DD-RSH-CAM with spin-orbit coupling gives rhombohedral NaGeH(OH) [R-3m] a theoretical band gap of 2.72 eV.
LDA predicts that tetragonal YTiGa [P4/nmm] has a density of states within about 0.2 eV of the Fermi level of 1.253 states/eV per atom.
r²SCAN with the coupling to phonons predicts that hexagonal DyPd2Ga3 [P6/mmm] has a Sommerfeld coefficient γ in r2SCAN of 7.35 mJ/(mol K²).
PBE+D3(BJ) predicts that cubic SrCd3O4 [Pm-3m] has an energy of mixing from CdO and SrO in the Fm-3m structure of 31.25 meV/atom.